## CoGeF6 (R-3)
r²SCAN+U results
unsigned quadrupole coupling constant (QCC) of Ge: 1.68 MHz
highest nuclear quadrupole resonance frequency of germanium: 0.279 MHz
principal EFG component V_zz at the F site: 15.8 ×10²¹ V/m²
F quadrupolar asymmetry parameter η_Q: 0.17

## Sr2GaTaO6 (I4/m)
r²SCAN results
unsigned quadrupole coupling constant (QCC) of Ga: 1.53 MHz
highest nuclear quadrupole resonance frequency of gallium: 0.766 MHz
principal EFG component V_zz at the Ta site: 0.87 ×10²¹ V/m²
Ta quadrupolar asymmetry parameter η_Q: 0.00
unsigned quadrupole coupling constant (QCC) of Ta: 66.5 MHz
highest nuclear quadrupole resonance frequency of tantalum: 14.3 MHz

## ZrPd7Ge2 (I4/mmm)
r²SCAN results
unsigned quadrupole coupling constant (QCC) of Ge: 2.01 MHz
highest nuclear quadrupole resonance frequency of germanium: 0.336 MHz

## tetragonal Mn2K3Br2Cl5 (I4/mmm)
r²SCAN+U+rVV10 results
unsigned quadrupole coupling constant (QCC) of Br: 82.5 MHz
highest nuclear quadrupole resonance frequency of bromine: 41.2 MHz

## hexagonal Ga3ZnSc3Ge2 (P-62m)
r²SCAN results
unsigned quadrupole coupling constant (QCC) of Zn: 5.62 MHz
highest nuclear quadrupole resonance frequency of zinc: 1.69 MHz
principal EFG component V_zz at the Ga site: -3.00 ×10²¹ V/m²
Ga quadrupolar asymmetry parameter η_Q: 0.34
unsigned quadrupole coupling constant (QCC) of Ga: 12.4 MHz
highest nuclear quadrupole resonance frequency of gallium: 6.32 MHz

## CaCu (Pnma)
r²SCAN results
unsigned quadrupole coupling constant (QCC) of Cu: 16.2 MHz
highest nuclear quadrupole resonance frequency of copper: 9.27 MHz

## hexagonal CuPt6CaB2 (P6/mmm)
r²SCAN results
unsigned quadrupole coupling constant (QCC) of Cu: 36.2 MHz
highest nuclear quadrupole resonance frequency of copper: 18.1 MHz
B quadrupolar asymmetry parameter η_Q: 0.00

## tetragonal ZnPtPd2 (P4/mmm)
r²SCAN results
unsigned quadrupole coupling constant (QCC) of Zn: 3.34 MHz
highest nuclear quadrupole resonance frequency of zinc: 1.00 MHz

## monoclinic ULa2Rb2Se6 (C2/m)
r²SCAN+rVV10 results
unsigned quadrupole coupling constant (QCC) of La: 28.6 MHz
highest nuclear quadrupole resonance frequency of lanthanum: 6.13 MHz

## orthorhombic GaPtLa (Pnma)
r²SCAN results
unsigned quadrupole coupling constant (QCC) of Ga: 19.5 MHz
highest nuclear quadrupole resonance frequency of gallium: 10.3 MHz

## BaZnBe2(BO3)2F2 (P-3)
r²SCAN results
unsigned quadrupole coupling constant (QCC) of O: 3.59 MHz
highest nuclear quadrupole resonance frequency of oxygen: 0.950 MHz
principal EFG component V_zz at the F site: 4.70 ×10²¹ V/m²
F quadrupolar asymmetry parameter η_Q: 0.00

## rhombohedral Ag4Ca2SrBa (R-3m)
r²SCAN results
unsigned quadrupole coupling constant (QCC) of Sr: 4.00 MHz
highest nuclear quadrupole resonance frequency of strontium: 0.667 MHz
principal EFG component V_zz at the Ca site: 0.14 ×10²¹ V/m²
Ca quadrupolar asymmetry parameter η_Q: 0.00
unsigned quadrupole coupling constant (QCC) of Ca: 0.142 MHz
highest nuclear quadrupole resonance frequency of calcium: 0.030 MHz

## monoclinic CoLaN3 (C2/m)
r²SCAN results
unsigned quadrupole coupling constant (QCC) of Co: 29.5 MHz
highest nuclear quadrupole resonance frequency of cobalt: 6.31 MHz

## tetragonal Pd4Zr2HfSb4 (I-42m)
r²SCAN results
unsigned quadrupole coupling constant (QCC) of Zr: 3.74 MHz
highest nuclear quadrupole resonance frequency of zirconium: 1.12 MHz

## RbNaZn3O4 (Cm)
r²SCAN results
unsigned quadrupole coupling constant (QCC) of Na: 5.49 MHz
highest nuclear quadrupole resonance frequency of sodium: 2.89 MHz

## orthorhombic CoDy2BaO5 (Pnma)
r²SCAN+U results
unsigned quadrupole coupling constant (QCC) of Co: 97.5 MHz
highest nuclear quadrupole resonance frequency of cobalt: 20.2 MHz

## monoclinic HgSrRb2Cl6 (P21/c)
r²SCAN+rVV10 results
unsigned quadrupole coupling constant (QCC) of Sr: 4.47 MHz
highest nuclear quadrupole resonance frequency of strontium: 0.713 MHz

## Ca3MnGa3Ge2 (P-62m)
r²SCAN results
unsigned quadrupole coupling constant (QCC) of Mn: 29.3 MHz
highest nuclear quadrupole resonance frequency of manganese: 8.64 MHz
principal EFG component V_zz at the Ga site: -7.82 ×10²¹ V/m²
Ga quadrupolar asymmetry parameter η_Q: 0.32
unsigned quadrupole coupling constant (QCC) of Ga: 32.3 MHz
highest nuclear quadrupole resonance frequency of gallium: 16.4 MHz

## orthorhombic VNiZnO4 (Imma)
r²SCAN+U results
unsigned quadrupole coupling constant (QCC) of Ni: 3.21 MHz
highest nuclear quadrupole resonance frequency of nickel: 1.75 MHz
principal EFG component V_zz at the V site: 4.38 ×10²¹ V/m²
V quadrupolar asymmetry parameter η_Q: 0.81
unsigned quadrupole coupling constant (QCC) of V: 5.50 MHz
highest nuclear quadrupole resonance frequency of vanadium: 1.10 MHz

## monoclinic Pd3NiTiZr2As4 (Pm)
r²SCAN results
unsigned quadrupole coupling constant (QCC) of Ni: 4.72 MHz
highest nuclear quadrupole resonance frequency of nickel: 2.36 MHz

## tetragonal ZrLa4As5 (I4)
r²SCAN+rVV10 results
unsigned quadrupole coupling constant (QCC) of Zr: 32.4 MHz
highest nuclear quadrupole resonance frequency of zirconium: 9.73 MHz

## Ca8Zn2Al (Immm)
r²SCAN results
unsigned quadrupole coupling constant (QCC) of Al: 2.13 MHz
highest nuclear quadrupole resonance frequency of aluminum: 0.619 MHz

## tetragonal MnAcBaO4 (I4mm)
r²SCAN+U results
unsigned quadrupole coupling constant (QCC) of Mn: 4.98 MHz
highest nuclear quadrupole resonance frequency of manganese: 1.49 MHz
principal EFG component V_zz at the Ac site: -20.5 ×10²¹ V/m²
Ac quadrupolar asymmetry parameter η_Q: 0.00

## BaLaPd10 (Pmmm)
r²SCAN results
unsigned quadrupole coupling constant (QCC) of La: 50.7 MHz
highest nuclear quadrupole resonance frequency of lanthanum: 10.9 MHz